Computed values

Within DFT (r2SCAN), Sr2SnRuO6 (Fm-3m) is found to have a magnetic moment of 0.00 μ_B/atom.
Within DFT (r2SCAN), intermetallic TiNbMn₃Fe (P6₃mc) is found to have a magnetic moment of 0.00 μ_B/atom.
lead iron fluoride (PbFeF₅) (C2/c) was studied in r2SCAN+U, where its magnetic moment equals 0.00 μ_B/atom.
Within r2SCAN+U+rVV10, cesium lithium nickel bromide (Cs₂LiNiBr₆) (P3̄m1) is found to have a magnetic moment of 0.10 μ_B/atom.
CePaS4 (I41/amd) was studied in DFT (r2SCAN), where its magnetic moment equals 0.00 μ_B/atom.
Within hybrid DFT (HSE06), lanthanum titanium tin carbide (LaTi₂SnC) (P4/mmm) is found to have a magnetic moment of 0.58 μ_B/atom.
mercury manganese selenide (HgMnSe₂) (R3̄m) was studied in r2SCAN+rVV10, where its magnetic moment equals 0.75 μ_B/atom.
Within DFT (r2SCAN), Zn₁₅PdO₁₂S₄ (P1) (remark: the magnetic order is undecided) is found to have a magnetic moment of 0.06 μ_B/atom.
Zr₂B₂N (R3̄m) was studied in DFT (r2SCAN), where its magnetic moment equals 0.00 μ_B/atom.
manganese iron sulfide (MnFeS₂) (P4̄m2) (biaxial ε_∥ = -1%, (001) plane) was studied in rev-vdW-DF2 (remark: not the ground state; doubtful: a reported test of magnetic order or of stability may not show what is said of it), where its magnetic moment equals 0.31 μ_B/atom.
Mn14FeGa (Amm2) was studied in DFT (r2SCAN) (remark: doubtful), where its magnetic moment equals 1.78 μ_B/atom.
Within hybrid DFT (HSE06), intermetallic Ta₅Mn₄Fe (P4/mmm) is found to have a magnetic moment of 0.11 μ_B/atom.